Computed values

anatase-type O<sub>2</sub>Zr (I4<sub>1</sub>/amd) was studied in rigid-ion Morse (force field), where its cell volume V (Z = 4) equals 171.0 Å³ and its volume per atom equals 14.25 Å³.
Within MACE-MPA-0 (machine-learned potential), Be<sub>4</sub>CsP<sub>3</sub> (P4/mmm) is found to have a unit cell volume (8 atoms) of 136.0 Å³ and a volume per atom of 17.00 Å³.
CuAuIn4 (P4/mmm) was studied in PET-OMAD-S (machine-learned potential), where its volume of the conventional unit cell (6 atoms) equals 131.1 Å³ and its volume per atom equals 21.86 Å³.
Gd<sub>2</sub>O<sub>3</sub> (P6<sub>3</sub>/mmc) was studied in BEEF-vdW, where its unit cell volume (Z = 2) equals 165.6 Å³.